DFT results

## La2SbSe (space group C2/m, no. 12)
r²SCAN results
unit cell volume: 254.8 Å³
number of formula units Z: 2

## ZrSnS4 (space group P2/m, no. 10)
PET-MAD-S 1.6+D3(BJ) (machine-learned potential) results
cell volume (6 atoms): 138.0 Å³

## InAl3N4 (space group P3m1, no. 156)
GGA-PBEsol results
conventional cell volume: 93.18 Å³
number of formula units Z: 1

## K (space group Im-3m)
rSCAN results
unit cell volume (2 atoms): 153.7 Å³

## IrPt (space group R-3m, no. 166)
r²SCAN+D4 results
conventional cell volume (hexagonal axes): 175.7 Å³
number of formula units Z: 6

## CaY2H6 (space group Immm, no. 71)
r²SCANh results
unit-cell volume (18 atoms): 217.8 Å³

## Ba4TeO3 (space group Pm-3m, no. 221)
OFR2 results
unit cell volume: 222.9 Å³
number of atoms in the cell: 8

## SrSe (strontium selenide) (space group R3m, no. 160)
vdW-DF-cx results
conventional cell volume (hexagonal axes): 364.3 Å³
number of formula units Z: 6
volume per atom: 30.36 Å³

## Sr5SnGe2 (space group I4/mcm, no. 140)
r²SCAN results
conventional cell volume (Z = 4): 1103 Å³

## Zn2ZrO4 (space group Fd-3m, no. 227)
r²SCAN+rVV10 results
volume of the conventional unit cell (56 atoms): 650.0 Å³

## SrCa3Hf2Sn2O12 (space group P-4, no. 81)
MACE-MPA-0 (machine-learned potential) results
cell volume: 265.3 Å³
number of formula units Z: 1

## YCu6In6 (space group Immm, no. 71)
r²SCAN results
unit cell volume (26 atoms): 452.9 Å³

## NaAg2 (space group Fd-3m, no. 227)
r²SCAN results
unit-cell volume (24 atoms): 496.1 Å³

## CaAgBi (space group Pnma, no. 62)
r²SCAN+rVV10 results
volume of the conventional unit cell (Z = 4): 313.3 Å³

## BaSrCe2O6 (space group Pmc21)
r²SCAN results
conventional cell volume: 331.0 Å³
number of formula units Z: 2

## PbHfO3 (lead hafnate) (space group I4/m, no. 87)
MACE-MPA-0 (machine-learned potential) results
conventional cell volume (Z = 8): 706.7 Å³